Simulation summary

r²SCAN+U gives Bi1 Cu2 O7 Sr2 Y1 in Ima2 a Cu 3d orbital occupancy per atom of 9.2, a mean energy of the filled copper 3d states measured from the valence band edge of -3.88 eV, an O 2p orbital occupancy per atom of 5.2 and a mean energy of the filled oxygen 2p states measured from the valence band edge of -2.86 eV.
DFT (r2SCAN) predicts that half-Heusler TiNiSb has a magnon bandwidth of 86 meV and a velocity of the slowest spin waves of 28 km/s.
DFT (r2SCAN) gives Bi1 Hf1 Zr1 in I4mm an average atomic basin volume of hafnium from Bader analysis of 21.3 Å³, an average atomic basin volume of zirconium from Bader analysis of 19.0 Å³ and an average atomic basin volume of bismuth from Bader analysis of 29.3 Å³.
r²SCAN+rVV10 gives Bi1 Sn3 in P4/mmm a Sn–Bi nearest-neighbor distance of 3.09 Å and a d$_{NN}$(Sn–Sn) of 3.09 Å.
DFT (r2SCAN) gives Al1 Hf1 Ni1 Pt1 in F-43m a Hf–Ni nearest-neighbor distance of 2.71 Å, a Ni–Al nearest-neighbor distance of 2.71 Å and a Pt–Al nearest-neighbor distance of 2.71 Å.
r²SCAN+U gives GdYCr2O8 in I-4m2 a spin splitting between the valence band edges of 2.19 eV and an opposite-spin conduction band edge above the CBM of 0.81 eV.
hybrid DFT (HSE06) predicts that Ga1 Gd1 Ge2 O7 in P2$_1$/c has a theoretical smallest direct gap of 5.10 eV.
DFT (r2SCAN) predicts that Au1 Fe1 Ni1 in Imm2 has a ρλ product along the least favorable axis of 10.8 ×10⁻¹⁶ Ω m² and a spin polarization of the current of 76 %.
PET-OMat-S (machine-learned potential) predicts that Co7 Ni2 in Immm has a ΔH$_f$ of 0.01 eV atom⁻¹.
Experiment gives unstrained BaF2 (Fm-3m) a thermal conductivity of 0.109 W/(cm K) (single crystal, 305 K). DFT-PBEsol predicts that cubic BaF2 in Fm-3m (+0.8% biaxial strain in the (110) plane) has a lowest zone-center optical phonon frequency (negative if imaginary) of 174.5 cm^-1, a lattice thermal conductivity (κ$_{xx}$ + κ$_{yy}$ + κ$_{zz}$)/3 at 300 K of 5.537 W/(m·K) and a direction-averaged lattice contribution to the thermal conductivity at 300 K with every element isotopically pure of 5.548 W/(m·K).
DFT (r2SCAN) gives Bi2 Cl1 O4 Y1 in P4/mmm a C$_{11}$ of 180 GPa, a C$_{12}$ of 96.3 GPa, a C$_{13}$ of 31.4 GPa, a C$_{33}$ of 90.5 GPa, a C$_{44}$ of 23.0 GPa and a C$_{66}$ of 91.8 GPa.
DFT (r2SCAN) predicts that SrIn4 in C2/m has an average atomic basin volume of strontium from Bader analysis of 21.4 Å³ and an average atomic basin volume of indium from Bader analysis of 30.3 Å³.